{"formula": "Ir8KNaSi8Sr3", "sg": "P4/nmm", "xc": "r2SCAN+rVV10", "magnetic moment [μB per formula unit]": 0.00}
{"formula": "CuTaTe3", "sg": "P2/m", "xc": "DFT-r2SCAN", "magnetic moment per formula unit [μB]": 0.00}
{"formula": "MgPd5P4", "sg": "P4/mmm", "xc": "r2SCAN+rVV10", "magnetic moment [μB/formula unit]": 0.00}
{"formula": "GaMn", "sg": "Cmcm", "xc": "DFT-r2SCAN", "remark": "another spin order may be lower", "total magnetic moment [μB/formula unit]": 3.37}
{"formula": "CrMo4N4Ta2W", "sg": "I4mm", "xc": "DFT-HSE06", "remark": "another spin order may be lower", "net moment [μB per formula unit]": 2.93}
{"formula": "Ag4TeSe5", "sg": "I4/m", "xc": "r2SCAN+rVV10", "total magnetic moment [μB per formula unit]": 0.00}
{"formula": "Ba2H5Ni", "sg": "I4mm", "xc": "DFT-r2SCAN", "magnetic moment [μB/formula unit]": 0.00}
{"formula": "Bi4Cl2O5", "sg": "P21/c", "xc": "r2SCAN+rVV10", "magnetic moment per formula unit [μB]": 0.00}
{"formula": "K2Mo7NbS16", "sg": "P1", "xc": "DFT-r2SCAN", "net moment [μB/formula unit]": 0.00}
{"formula": "GaIn4Ni3", "sg": "R-3m", "xc": "DFT-r2SCAN", "net magnetic moment [μB per formula unit]": 0.00}
{"formula": "CuIn5La6", "sg": "Cmmm", "xc": "DFT-r2SCAN", "net magnetic moment [μB per formula unit]": 0.00}
{"formula": "HgS3Zn2", "sg": "Fdd2", "xc": "DFT-r2SCAN", "magnetic moment [μB/formula unit]": 0.00}
{"formula": "Pb2SeI2", "sg": "P-3m1", "xc": "r2SCAN+rVV10", "total spin moment [μB/formula unit]": 0.00}
{"formula": "La3Pb", "sg": "Pm-3m", "xc": "r2SCAN+rVV10", "remark": "the magnetic order is undecided", "net moment [μB per formula unit]": 0.9}
{"formula": "AuNi4Yb", "sg": "F-43m", "xc": "DFT-PBEsol", "remark": "doubtful", "magnetic moment per formula unit [μB]": 0.97}
{"formula": "FeMn3Ni3O8", "sg": "C2/m", "xc": "DFT-r2SCAN", "remark": "another spin order may be lower", "net moment per formula unit [μB]": 1.47}
{"formula": "MnNa2O8S2", "sg": "C2/c", "xc": "r2SCAN+U", "total spin moment per formula unit [μB]": 0.00}
{"formula": "CoRh", "sg": "P4mm", "xc": "DFT-HSE06", "remark": "another spin order may be lower", "total spin moment [μB/formula unit]": 3.02}
{"formula": "SrCoF6", "sg": "R-3m", "xc": "r2SCAN+rVV10", "remark": "other calculations of this phase find no net moment", "net magnetic moment [μB per formula unit]": 5.00}
{"formula": "NpBr3 (neptunium tribromide)", "sg": "P63/m", "xc": "DFT-r2SCAN", "remark": "other calculations of this phase find no net moment", "total magnetic moment [μB per formula unit]": 4.0}
{"formula": "FeNi9V2", "sg": "Immm", "xc": "rVV10", "remark": "another spin order may be lower", "total spin moment [μB/formula unit]": 3.51}
{"formula": "Al4BiSb3", "sg": "R3m", "xc": "DFT-r2SCAN", "total spin moment per formula unit [μB]": 0.00}
{"formula": "CeMg5Ru4", "sg": "P4/m", "xc": "DFT-r2SCAN", "magnetic moment [μB/formula unit]": 0.00}
{"formula": "Se5Sn2Sr", "sg": "Pbam", "xc": "r2SCAN+rVV10", "magnetic moment [μB per formula unit]": 0.00}
{"formula": "GaGeTe", "sg": "R-3m", "xc": "r2SCAN+rVV10", "magnetic moment [μB/formula unit]": 0.00}
{"formula": "FeF2", "sg": "P-31m", "xc": "r2SCAN+U", "total magnetic moment [μB per formula unit]": 1.33}
{"formula": "YRuGe", "sg": "Pnma", "xc": "DFT-r2SCAN", "net magnetic moment [μB/formula unit]": 0.00}
{"formula": "GdHfI5Te", "sg": "P2/m", "xc": "DFT-r2SCAN", "net moment per formula unit [μB]": 0.00}
{"formula": "Ba2I2Ir", "sg": "R-3m", "xc": "vdW-DF3-opt2", "remark": "the magnetic order is undecided", "total spin moment [μB/formula unit]": 1.0}
{"formula": "Ni3Pr3Sb4", "sg": "I-43d", "xc": "DFT-r2SCAN", "remark": "4f moments left out", "total magnetic moment [μB/formula unit]": 0.00}
{"formula": "N2H8ThW6S20Br14", "sg": "P-1", "xc": "HSE06+D3", "total spin moment [μB per formula unit]": 0.00}
{"formula": "NiSbY", "sg": "F-43m", "xc": "DFT-r2SCAN", "total spin moment per formula unit [μB]": 0.00}